Simulation summary

Mn₃Ni₂MgO₈ (space group P2/m)
functional: r2SCAN+U
volume of the unit cell (14 atoms): 148.0 Å³
volume per atom: 10.57 Å³

AlSCl (space group P3m1)
functional: rev-vdW-DF2
unit cell volume: 70.02 Å³
number of atoms in the cell: 3

La2NiHfS5 (space group Cmc21)
functional: r²SCAN
volume of the conventional unit cell: 743.0 Å³
number of atoms in the cell: 36

MgCd2ZnTe4 (space group R3m)
functional: WC
unit-cell volume (hexagonal axes): 788.3 Å³
number of formula units Z: 3

zircon-type yttrium arsenate
functional: HSE06
conventional cell volume (24 atoms): 314.2 Å³

In₄AgPd₃Ca₂ (space group P4̄m2)
functional: r²SCAN
volume of the unit cell (Z = 1): 225.8 Å³

SiGe (space group R3m)
functional: LDA
unit cell volume (hexagonal axes): 494.8 Å³
number of formula units Z: 12
volume per atom: 20.61 Å³

RbCs₄F₅ (space group C2/m)
functional: PBE
volume of the unit cell: 552.7 Å³
number of formula units Z: 2

CuPtBaSb₂ (space group P4/nmm)
functional: r²SCAN
unit cell volume (Z = 2): 241.1 Å³

V2Co2Zn (space group P4/mbm)
functional: PBEsol
cell volume (Z = 2): 119.8 Å³

Mo₄Pr₂O₁₅ (space group P1̄)
functional: r2SCAN+rVV10
unit-cell volume (42 atoms): 641.3 Å³

Ga₃InAs₂Sb₂ (space group Amm2)
functional: PBEsol+D3
unit cell volume: 433.3 Å³
number of formula units Z: 2

CdSbAsO₅ (space group P1̄)
functional: PBEsol
volume of the unit cell (16 atoms): 227.9 Å³

SnCrF₇ (space group P2₁/c)
functional: r2SCAN+U+rVV10
conventional cell volume (Z = 4): 423.4 Å³
volume per atom: 11.76 Å³

Ru₄Ti₃PtSr₄K₄O₂₄ (space group P4̄3m)
functional: r²SCAN
unit cell volume (40 atoms): 478.4 Å³

Pd7Sn4Pb4 (space group Pm)
functional: r²SCAN
volume of the conventional unit cell: 319.1 Å³
number of formula units Z: 1